| Compound | Space group | Case | Functional | Calculated total extent of surface states into the band gap [eV] | Calculated extent of occupied surface states into the band gap [eV] | Calculated in-gap extent of unoccupied surface states below the bulk CBM [eV] |
|---|---|---|---|---|---|---|
| Cu2Al2Te3Se | C2 | face: (1 0 1) | a search for surface states (r2SCAN+rVV10) | 0.70 | 0.03 | 0.66 |